Formula & Symmetry & Method & Result \\
\hline
lutetium lead carbide (Lu$_{3}$PbC$_{2}$) & P6$_{3}$/mmc, No. 194 & DFT (r2SCAN) & volume of the conventional unit cell (Z = 2) 229.8 Å³ \\
CaNTe3 & R-3 & PBE+D3(BJ) & volume of the conventional unit cell (hexagonal axes) 831.8 Å³; number of formula units Z 6 \\
Cr$_{2}$SbO$_{6}$ & P4$_{2}$/mnm, No. 136 & DFT (PBE) & volume of the conventional unit cell 190.6 Å³; number of formula units Z 2 \\
Cs$_{3}$BrI$_{2}$ & P$\bar{3}$m1, No. 164 & DFT (PBEsol) & volume of the conventional unit cell (Z = 1) 315.6 Å³; volume per atom 52.60 Å³ \\
silver zinc indium selenide (AgZnInSe$_{3}$) & Cm, No. 8 & DFT (r2SCAN) & volume of the conventional unit cell (Z = 2) 314.2 Å³ \\
strontium cerium manganese oxide (Sr$_{2}$CeMnO$_{6}$) & P2$_{1}$/c, No. 14 & r²SCAN+U & volume of the conventional unit cell 268.6 Å³; number of formula units Z 2 \\
orthorhombic SrBaP4N8 & Imm2, no. 44 & DFT (r2SCAN) & volume of the conventional unit cell 352.8 Å³; number of atoms in the cell 28; volume per atom 12.60 Å³ \\
γ-MoC & P-6m2 & LAK & volume of the conventional unit cell (Z = 1) 21.19 Å³ \\
francium potassium plutonium bromide (Fr$_{2}$KPuBr$_{6}$) & Fm$\bar{3}$m, No. 225 & r²SCAN+rVV10 & volume of the conventional unit cell 1645 Å³; number of formula units Z 4 \\
Ba$_{2}$SrZn intermetallic & P4mm, No. 99 & PET-OMAD-S (machine-learned potential) & volume of the conventional unit cell 170.0 Å³; number of atoms in the cell 4 \\
HfTi3Sn8 & P422 & r²SCAN+D3(BJ)-ATM & volume of the conventional unit cell 279.7 Å³; number of atoms in the cell 12 \\
Ba5Bi2 & C2/c & r²SCAN+rVV10 & volume of the conventional unit cell (28 atoms) 1375 Å³ \\